Sc₃RuSi₃ (C2/m) by r²SCAN => elastic stiffness C11 224 GPa, elastic stiffness C12 80.2 GPa, elastic stiffness C13 52.1 GPa, elastic stiffness C22 212 GPa, elastic stiffness C23 79.4 GPa, elastic stiffness C33 242 GPa
Ca₂AgGa (Amm2) by r²SCAN => elastic stiffness C11 63.7 GPa, elastic stiffness C12 34.2 GPa, elastic stiffness C13 34.1 GPa, elastic stiffness C22 38.3 GPa, elastic stiffness C23 29.6 GPa, elastic stiffness C33 54.9 GPa
double perovskite Sr₂ScTaO₆ (P2₁/c) by r²SCAN => elastic stiffness C44 97.3 GPa, elastic stiffness C55 94.6 GPa, elastic stiffness C66 84.4 GPa, elastic stiffness C15 -1.7 GPa, elastic stiffness C25 1.0 GPa, elastic stiffness C35 -0.4 GPa
LaMnFeO5 (Pbam) by r2SCAN+U => elastic stiffness C44 63.9 GPa, elastic stiffness C55 68.2 GPa, elastic stiffness C66 75.8 GPa
Sc4ZrAl5 (P4/mmm) by r²SCAN => elastic stiffness C11 101 GPa, elastic stiffness C12 77.0 GPa, elastic stiffness C13 83.7 GPa, elastic stiffness C33 89.4 GPa, elastic stiffness C44 91.0 GPa, elastic stiffness C66 86.3 GPa
C₆H₆CoN₈O₄ (C2/c) by r2SCAN+rVV10 => elastic stiffness C11 91.5 GPa, elastic stiffness C12 22.5 GPa, elastic stiffness C13 20.4 GPa, elastic stiffness C22 25.7 GPa, elastic stiffness C23 22.9 GPa, elastic stiffness C33 68.1 GPa
Lu₅Si₃ (P6₃/mcm) by r²SCAN => elastic stiffness C11 200 GPa, elastic stiffness C12 47.5 GPa, elastic stiffness C13 33.6 GPa, elastic stiffness C33 147 GPa, elastic stiffness C44 62.2 GPa
C₁₄H₁₆N₂O₆Zn (P1̄) by r2SCAN+rVV10 => elastic stiffness C45 -6.1 GPa, elastic stiffness C46 -4.3 GPa, elastic stiffness C56 6.7 GPa